Calculated properties

Ca3Ga3GePd2 (P-62m) | PBEsol | unit cell volume 179.6 Å³ | number of formula units Z 1
LaNa2S2Te2Y (P2/m) | r2SCAN | unit cell volume (8 atoms) 235.4 Å³ | volume per atom 29.43 Å³
Bi3BrI2Sr6 (C2/m) | PBEsol | unit cell volume 921.8 Å³ | number of atoms in the cell 24 | volume per atom 38.41 Å³
Al4As5Sc2Se (C2) | r2SCAN | unit cell volume (Z = 2) 464.3 Å³
CsPbTlCl6 (P312) | mBEEF | unit cell volume 340.6 Å³ | number of atoms in the cell 9 | volume per atom 37.84 Å³
Mo4TaTi (Cmmm) | r2SCAN+SOC | unit cell volume (Z = 2) 192.0 Å³
AsCaNSr2 (Imma) | r2SCAN | unit cell volume (20 atoms) 494.6 Å³ | volume per atom 24.73 Å³
CCr2Sc2Si2 (C2/m) | r2SCAN | unit cell volume 199.0 Å³ | number of atoms in the cell 14 | volume per atom 14.21 Å³
Ba3PbSn4O12 (Pmm2) | PBEsol | unit cell volume 279.9 Å³ | number of formula units Z 1
MgCuF4 (P21/c) | PBEsol | unit cell volume 134.2 Å³ | number of formula units Z 2
Al3InSe4 (Pm-3m) | TM | unit cell volume (8 atoms) 167.3 Å³
HfMo2S8W (P-6m2) | GFN1-xTB (tight binding) (remark: doubtful: it relaxed to a cell whose proportions differ from the given one's by over 8%) | unit cell volume 221.0 Å³ | number of formula units Z 1